Calculated properties

| compound | symmetry | system | functional | remark | hole effective mass (harmonic mean over directions) [m0] |
|---|---|---|---|---|---|
| triclinic C$_{10}$H$_8$N$_2$S | P-1, #2 | at p = 3 GPa | DFT (LDA) | - | 2.777 |
| tetragonal Ba$_2$ZrGeO$_6$ | P4/mmm, #123 | - | DFT (r2SCAN) | doubtful | 1.279 |